Calculations on TiTa2NbC4 (space group Cm) with DFT-PBEsol yield a volume of the conventional unit cell of 171.7 Å³, a number of atoms in the cell of 16 and a volume per atom of 10.73 Å³. Calculations on trigonal AsGaInN (space group P3m1) with PET-OMAD-S (machine-learned potential) yield a unit cell volume of 75.49 Å³ and a number of atoms in the cell of 4. With PET-OMat-S (machine-learned potential), we obtain for tetragonal Ga2ZnZr (space group P4/mmm) a unit-cell volume of 67.75 Å³ and a number of formula units Z of 1. With DFT-HSE06, we obtain for rhombohedral RbRhS2 (space group R3m) a volume of the unit cell (hexagonal axes) of 251.9 Å³, a number of atoms in the cell of 12 and a volume per atom of 20.99 Å³. With TPSS, we obtain for rhombohedral AlInN2 (space group R-3m) a volume of the unit cell (hexagonal axes) of 127.4 Å³, a number of formula units Z of 3 and a volume per atom of 10.62 Å³. With DFT-PBEsol, we obtain for La5As4Bi (space group I4/mmm) a volume of the conventional unit cell (20 atoms) of 597.4 Å³. Calculations on NbW5CN5 (space group Pm) with PET-MAD-S 1.6 (machine-learned potential) yield a cell volume (Z = 1) of 124.0 Å³ and a volume per atom of 10.34 Å³. Calculations on monoclinic PtTe3V2 (space group P21/m) with r2SCAN+rVV10 yield a volume of the conventional unit cell (Z = 2) of 268.8 Å³. Calculations on orthorhombic Rh3V2 (space group Immm) with DFT-r2SCAN yield a volume of the unit cell (10 atoms) of 135.8 Å³ and a volume per atom of 13.58 Å³. With DFT-r2SCAN, we obtain for trigonal Al4Fe7Zn (space group P-3m1) a cell volume V of 150.5 Å³, a number of atoms in the cell of 12 and a volume per atom of 12.54 Å³. With SCAN, we obtain for orthorhombic titanium oxybromide (space group Pmmn) a unit cell volume of 115.6 Å³ and a number of atoms in the cell of 6. Calculations on orthorhombic AuBa3Pd (space group Amm2) with DFT-r2SCAN yield a unit cell volume (20 atoms) of 797.2 Å³. Calculations on Ti2RuAl (space group P4/mmm) with MACE-MPA-0 (machine-learned potential) yield a cell volume V of 60.37 Å³ and a number of atoms in the cell of 4. With DFT-r2SCAN, we obtain for orthorhombic BaCuScSe3 (space group Cmcm) a cell volume (24 atoms) of 579.6 Å³. Calculations on HfAuCuZn (space group F-43m) with PET-OMat-S (machine-learned potential) yield a cell volume of 261.8 Å³ and a number of atoms in the cell of 16. Calculations on tetragonal CsLa2O12Th2Ti2Tl (space group P4mm) with DFT-r2SCAN yield a unit-cell volume (20 atoms) of 316.8 Å³.